First-principles data

formula	space group	system	functional	remark	result
cubic Ti4Cu2O	Fd-3m	cobalt substitutional on copper, 1 in every 8 substituted	DFT-PBEsol	-	energy of substitution -0.57 eV
cubic Rb2KMoF6	Fm-3m	-	r2SCAN+U	-	magnetic moment at the Mo site 1.73 μ_B; magnetic moment at the F site 0.03 μ_B
monoclinic Ba2CoCl6	P21/c	-	r2SCAN+U+rVV10	-	shear modulus μ 16.2 GPa; modulus of elasticity 42.9 GPa; transverse contraction ratio 0.32; theoretical density 3.89 g/cm³; B 40.0 GPa; universal anisotropic index 0.68
monoclinic Tl3ScSb2S6	C2/m	-	r2SCAN+rVV10	-	hull distance 25 meV per atom; cohesive energy (E_coh) 3.73 eV atom⁻¹; theoretical density 6.15 g/cm³; formation energy with SOC -0.749 eV atom⁻¹
Hg2Cd	I4/mmm	-	DFT (r2SCAN)	-	ratio of the two largest principal plasma energies (smaller/larger) 0.85; flat-surface solar absorptance 21 %; visible light transmittance of a film 10 nm thick 29 %; localised surface plasmon Q factor (−ε_1/ε_2) for 633 nm light 1.57; reflectivity at 633 nm 78 %; ΔR between polarizations at 633 nm 22 points
3R-WSe2	-	niobium substitutional on tungsten	DD-RSH-CAM	-	charge-state transition level (0/1-) referenced to the VBM 0.09 eV; charge-state transition level (0/1-) under the CBM 1.45 eV
rhombohedral Sc4C3P	R-3m	-	DFT (r2SCAN)	-	compression modulus 135 GPa
tetragonal Hf2Fe2In	P4/mbm	-	DFT (LDA)	doubtful: it includes the strain energy of another functional's geometry	enthalpy of formation -0.22 eV atom⁻¹
cubic CaYRhPt	F-43m	-	DFT (r2SCAN)	-	L* 79; a* 0.00; CIELAB b* (+ yellow, − blue) 8; C* value in CIELAB color space 8
SrAt2	P-3m1	-	r2SCAN+rVV10	-	mean Sr on-site force constant 61 N/m; mean At on-site force constant 39 N/m
rhombohedral BaSrPBr	R3m	-	N12	-	calculated lowest direct bandgap 1.543 eV
Sc2Se3	C2/m	electrons	HSE06 + spin-orbit coupling	-	maximum S²σ/τ at room temperature 11 ×10¹⁰ W/(m K² s); maximum S²σ/τ at 600 K 30 ×10¹⁰ W/(m K² s); maximum S²σ/τ at 900 K 48 ×10¹⁰ W/(m K² s)
triclinic K3V5O14	P-1	-	r2SCAN+rVV10	-	compression modulus 26 GPa
P-6m2 WN(0001) on Pnma SrCO3(100)	-	-	r2SCAN+rVV10	-	minimum atom–atom distance between film and substrate 2.07 Å; interface dipole Δ 2.00 eV
Mg (0001) on a B-terminated HfB2 (0001) (aluminium diboride type) substrate	-	-	r2SCAN+rVV10	-	ideal work of separation (W_sep) 4.02 J/m^2; work of adhesion (capped at twice the metal surface energy) 1.33 J/m^2; equilibrium wetting angle θ_eq 0 degrees; interface spacing 1.71 Å
NbO (100) [Pm-3m] grown on BiS2 (10-1) [C2/m]	-	-	r2SCAN+rVV10	this method failed a lab check: work of separation	separation work 2.55 J/m^2
tetragonal TaAgZn6	P4/mmm	-	DFT (LDA)	-	density of states within about 0.2 eV of the Fermi energy 0.381 states/eV per atom
tetragonal Fe2Co3Ni	P4mm	-	SevenNet-0 (machine-learned potential)	-	lowest zone-center optical phonon frequency (negative if imaginary) 91.82 1/cm
tetragonal CaCuBN	P4/nmm	-	DFT (r2SCAN)	-	electron occupation of the 3d subshell per copper atom 9.7; E_F-referenced center of mass of the occupied Cu 3d partial DOS -3.75 eV; electron occupation of the 2p subshell per boron atom 2.3; E_F-referenced center of mass of the occupied B 2p partial DOS -4.67 eV; electron occupation of the 2p subshell per nitrogen atom 4.4; E_F-referenced center of mass of the occupied N 2p partial DOS -4.29 eV
rhombohedral Ag2MgMnCl6	R3	-	hybrid DFT (HSE06)	-	largest magnitude of the magnetisation integrated over one Mn-centred atomic sphere 4.51 μ_B
trigonal LaInTeO6	P-31c	at T = 300 K	DFT (r2SCAN)	-	phonon frequency at 50% of cumulative κ_lat (grain size 100 nm) 66 1/cm; phonon frequency at 90% of cumulative κ_lat (grain size 100 nm) 231 1/cm
Sb	I41/amd	-	r2SCAN+rVV10	-	unscreened plasma energy of the conduction electrons 10.27 eV; unscreened plasma energy (minimum over polarisation directions) 10.10 eV; energy of the lowest-lying plasmon 15.60 eV; localised surface plasmon Q factor (−ε_1/ε_2) for 633 nm light 2.4; α_s (opaque sample) 12 %; T_vis of a 10 nm film 21 %
C4H8CaO10P2	P2/c	-	r2SCAN+rVV10 shifted to the HSE06 gap	-	n(0) 1.60; electronic contribution to the dielectric constant 2.55; real refractive index (589 nm) 1.61; birefringence Δn at long wavelengths 0.096; Δn(589 nm) 0.100; Abbe value 69
orthorhombic Ca3AlAs3	Pnma	-	TASK	-	calculated energy difference ΔE_g between the smallest direct and fundamental band gaps in TASK 0.00 eV